Computed values

| compound | space group | method | result |
|---|---|---|---|
| SrFeSi2O6 | C2221 | r2SCAN+U | conventional cell volume 561.6 Å³; number of formula units Z 4 |
| Ga4SbAs3 | P-43m | GFN1-xTB (tight binding) | conventional cell volume 202.5 Å³; number of formula units Z 1 |
| Fe3Rh5 | P4/mmm | PBEsol | conventional cell volume (8 atoms) 101.0 Å³; volume per atom 12.63 Å³ |
| Lu3O2NSe | R3m | r²SCAN | conventional cell volume (hexagonal axes) 326.1 Å³; number of atoms in the cell 21 |
| ordered AlTe0.5Se0.5 | P-6m2 | PET-OMat-S+D3(BJ) (machine-learned potential) | conventional cell volume 219.2 Å³; number of atoms in the cell 8 |
| Sn2NF4Cl | Pmmm | PET-MAD-S 1.6 (machine-learned potential) | conventional cell volume (8 atoms) 160.1 Å³; volume per atom 20.02 Å³ |
| α-zinc pyrovanadate | - | HSE06 | conventional cell volume (44 atoms) 592.3 Å³; volume per atom 13.46 Å³ |
| ZnHf(BO3)2 | R-3 | HSE06 | conventional cell volume (hexagonal axes, Z = 3) 297.0 Å³ |
| La2PdAl | P4/mmm | PBEsol | conventional cell volume 98.18 Å³; number of formula units Z 1; volume per atom 24.55 Å³ |
| Na3As-type sodium phosphide | - | LDA | conventional cell volume (Z = 2) 174.9 Å³ |
| InAl3GaBP6 | Cm | HSE06 | conventional cell volume (24 atoms) 471.5 Å³ |
| MnFe2Co | P2/m | PBE | conventional cell volume 45.54 Å³; number of atoms in the cell 4 |